First-principles data

K3Ac3NpS8 in R-3m by r2SCAN+rVV10 => Np–S nearest-neighbor distance 2.73 angstrom, Ac–S nearest-neighbor distance 2.97 angstrom, K–S nearest-neighbor distance 3.24 angstrom
monoclinic AlLi5S4 in P21/m by r2SCAN => static dielectric constant 12